DFT results

## PdIrSi2 (space group Pmm2)
DFT (PBE) results
unit cell volume (Z = 3): 169.0 Å³
volume per atom: 14.09 Å³

## SnHgCu2Te2S2 (space group Fmm2)
r2SCAN+rVV10 results
unit cell volume: 806.4 Å³
number of formula units Z: 4

## Zn2CdSe3 (space group P6_3mc)
MACE-MPA-0+D3(BJ) (machine-learned potential) results
unit cell volume (Z = 2): 296.9 Å³
volume per atom: 24.74 Å³

## double perovskite WMgBa2O6 (space group Fm-3m)
vdW-DF3-opt2 results
cell volume (40 atoms): 532.4 Å³

## Al4Sb3As (space group Amm2)
PBE+D3 results
conventional cell volume: 449.3 Å³
number of atoms in the cell: 16

## Cd4BeTe5 (space group I-4)
hybrid DFT (HSE06) results
volume of the unit cell: 644.0 Å³
number of atoms in the cell: 20
volume per atom: 32.20 Å³

## ZnSe
r2SCAN+D3(BJ)-ATM+SOC results
unit-cell volume: 179.7 Å³
number of atoms in the cell: 8

## GaAlPSb (space group R3m)
DFT (PBEsol) results
volume of the conventional unit cell (hexagonal axes): 293.8 Å³
number of atoms in the cell: 12

## thortveitite-type Sc2Ge2O7 (space group C2/m)
DFT (r2SCAN) results
volume of the conventional unit cell (Z = 2): 276.2 Å³

## PtHfS3Te (space group P3m1)
r2SCAN+rVV10 results
unit cell volume: 138.6 Å³
number of formula units Z: 1

## IrHf2 (space group I4/mmm)
AM05 results
volume of the unit cell: 109.4 Å³
number of formula units Z: 2

## AlFeMn (space group P4/nmm)
DFT (r2SCAN) results
cell volume V (6 atoms): 80.34 Å³

## C9H5N2NiS2 (space group C2/c)
r2SCAN+rVV10 results
unit cell volume (152 atoms): 1920 Å³

## CrRbF6 (space group R-3)
HSE03 results
remark: doubtful
cell volume (hexagonal axes, 24 atoms): 394.6 Å³

## TlSe-type InTe
r2SCAN+rVV10 results
cell volume: 512.8 Å³
number of formula units Z: 8

## HfOS (space group R-3m)
DFT (r2SCAN) results
unit cell volume (hexagonal axes): 306.7 Å³
number of formula units Z: 6